DFT (r2SCAN) predicts that double perovskite Sr2NdTaO6 has a compression modulus of 141 GPa.

GFN1-xTB (tight binding) gives InGa2Al3P6 (space group R3) a compression modulus of 71 GPa.